{"compound": "CrNiPt", "space_group": "Imm2", "method": "r2SCAN", "N(E_F) including spin-orbit coupling [per eV per atom]": 0.90, "E_coh (SOC) [eV atom⁻¹]": 4.61}
{"compound": "PtSeS", "space_group": "#11", "system": "at 600 K", "method": "r2SCAN+rVV10", "median MFP of heat-carrying phonons [nm]": 58, "κ-weighted median phonon speed [km/s]": 2.7, "median lifetime of heat-carrying phonons [ps]": 17}